DFT results

orthorhombic C5H4BrNO [Pna21, #33] was studied in r2SCAN+rVV10, where its elastic constant C11 equals 66.9 GPa, its elastic constant C12 equals 1.5 GPa, its elastic constant C13 equals 7.6 GPa, its elastic constant C22 equals 26.6 GPa, its elastic constant C23 equals 9.1 GPa and its elastic constant C33 equals 13.8 GPa.
Within r2SCAN meta-GGA, monoclinic TaNb2W [P2/m, #10] is found to have an elastic constant C44 of 47.4 GPa, an elastic constant C55 of 61.1 GPa, an elastic constant C66 of 66.6 GPa, an elastic constant C15 of -1.4 GPa, an elastic constant C25 of 18.9 GPa and an elastic constant C35 of -11.2 GPa.
Within r2SCAN meta-GGA, monoclinic CaSnV2O8 [C2/m, #12] is found to have an elastic constant C44 of 50.5 GPa, an elastic constant C55 of 39.8 GPa, an elastic constant C66 of 32.4 GPa, an elastic constant C15 of -21.7 GPa, an elastic constant C25 of -8.5 GPa and an elastic constant C35 of -4.2 GPa.
cubic BiPtS [P213, #198] was studied in r2SCAN meta-GGA, where its elastic constant C11 equals 162 GPa, its elastic constant C12 equals 75.8 GPa and its elastic constant C44 equals 31.9 GPa.